Computed values

tetragonal Mg6ZnIn2 (P42/mnm, no. 136) was studied in r²SCAN, where its energy above hull equals 48 meV/atom, its cohesive energy equals 1.91 eV/atom, its states at Fermi level equals 0.35 per eV per atom, its unenhanced Sommerfeld coefficient equals 7.47 mJ/(mol K²) and its density equals 3.79 g/cm³.
Within r2SCAN+rVV10, hexagonal Sr3PdSn3Bi2 (P-62m, no. 189) is found to have an energy above hull of 63 meV/atom, a cohesive energy of 3.60 eV/atom, a states at Fermi level of 0.43 per eV per atom, an unenhanced Sommerfeld coefficient of 9.18 mJ/(mol K²), a density of 7.10 g/cm³ and a formation energy with spin-orbit coupling of -0.734 eV/atom.
tetragonal Sr2Ga7Sn (P-4m2, no. 115) was studied in r²SCAN, where its energy above hull equals 39 meV/atom, its cohesive energy equals 3.10 eV/atom, its states at Fermi level equals 0.25 per eV per atom, its unenhanced Sommerfeld coefficient equals 5.9 mJ/(mol K²), its density equals 5.82 g/cm³ and its formation energy with spin-orbit coupling equals -0.425 eV/atom.
Within r²SCAN, orthorhombic Ti7P2S2 (Imm2, no. 44) is found to have an energy above hull of 68 meV/atom, a cohesive energy of 5.33 eV/atom, a states at Fermi level of 0.54 per eV per atom, an unenhanced Sommerfeld coefficient of 14.0 mJ/(mol K²) and a density of 4.75 g/cm³.
tetragonal Y2PtAu3Ga4 (P-4m2, no. 115) was studied in r²SCAN, where its energy above hull equals 33 meV/atom, its cohesive energy equals 4.30 eV/atom, its states at Fermi level equals 0.46 per eV per atom, its unenhanced Sommerfeld coefficient equals 10.8 mJ/(mol K²), its density equals 10.71 g/cm³ and its formation energy with spin-orbit coupling equals -0.761 eV/atom.
Within r²SCAN, monoclinic Zr6FeZn (C2/m, no. 12) is found to have an energy above hull of 113 meV/atom, a cohesive energy of 5.04 eV/atom, a states at Fermi level of 0.78 per eV per atom, an unenhanced Sommerfeld coefficient of 14.80 mJ/(mol K²) and a density of 6.82 g/cm³.
PdGe2 (Pnnm) was studied in r²SCAN, where its energy above hull equals 103 meV/atom, its cohesive energy equals 4.13 eV/atom, its states at Fermi level equals 0.34 per eV per atom, its unenhanced Sommerfeld coefficient equals 2.43 mJ/(mol K²) and its density equals 7.92 g/cm³.
monoclinic Sc8As4Se3 (C2/m, no. 12) was studied in r²SCAN, where its energy above hull equals 52 meV/atom, its cohesive energy equals 5.00 eV/atom, its states at Fermi level equals 0.48 per eV per atom, its unenhanced Sommerfeld coefficient equals 16.9 mJ/(mol K²) and its density equals 4.65 g/cm³.
Within r²SCAN, monoclinic Mg2Ni2In3 (C2/m, no. 12) is found to have an energy above hull of 29 meV/atom, a cohesive energy of 3.02 eV/atom, a states at Fermi level of 0.30 per eV per atom, an unenhanced Sommerfeld coefficient of 4.97 mJ/(mol K²) and a density of 6.49 g/cm³.
Within r²SCAN, tetragonal Sc5PtAl4 (P4/mmm, no. 123) is found to have an energy above hull of 32 meV/atom, a cohesive energy of 4.66 eV/atom, a states at Fermi level of 0.38 per eV per atom, an unenhanced Sommerfeld coefficient of 8.9 mJ/(mol K²), a density of 4.65 g/cm³ and a formation energy with spin-orbit coupling of -0.641 eV/atom.
Within r²SCAN, cubic EuNiH3 (Pm-3m, no. 221) is found to have an energy above hull of 20 meV/atom, a cohesive energy of 3.27 eV/atom, a states at Fermi level of 0.43 per eV per atom, an unenhanced Sommerfeld coefficient of 5.10 mJ/(mol K²) and a density of 7.57 g/cm³.
triclinic Mn3O2F6 (P-1, no. 2) was studied in r2SCAN+U, where its energy above hull equals 64 meV/atom, its states at Fermi level equals 0.02 per eV per atom, its unenhanced Sommerfeld coefficient equals 0.6 mJ/(mol K²) and its density equals 4.13 g/cm³.